We ran r²SCAN with HSE06 band edges on a Ru_i center in cubic scandium oxide in Ia-3 (remark: further charges may be stable) and found that its transition level below conduction band (+4/+3) is 5.13 eV, its transition level above valence band (+3/+2) is 1.47 eV, its transition level below conduction band (+3/+2) is 4.22 eV, its transition level above valence band (+2/+1) is 3.91 eV and its transition level below conduction band (+2/+1) is 1.79 eV.
When an O_i center in ScBiO4 in Cmmm is calculated with r²SCAN with HSE06 band edges, the transition level below conduction band (+2/+1) is 1.68 eV, the transition level above valence band (+1/0) is 0.93 eV and the transition level below conduction band (+1/0) is 0.82 eV.
We ran HSE06 hybrid DFT on Ga_Si-Sn_Si in c-silicon (remark: at or just beyond a band edge in HSE06) and found that its transition level below conduction band (+1/0) is 1.11 eV.
We ran r²SCAN with HSE06 band edges on S on F's site in Al2Sn(BO3)2F2 in I41/amd and found that its transition level below conduction band (+2/+1) is 5.04 eV, its transition level above valence band (+1/0) is 1.11 eV, its transition level below conduction band (+1/0) is 4.22 eV, its transition level above valence band (0/-1) is 2.34 eV and its transition level below conduction band (0/-1) is 2.99 eV.